DFT results

At the DFT-PBEsol level, Heusler Fe$_{2}$TiAl (compare: mixture) shows a PBEsol equilibrium volume of 11.93 Å³ per atom, a PBEsol formation enthalpy ΔH$_{f}$ at 0 K of -0.474 eV/atom and a PBEsol max. site moment of 0.57 μ_B.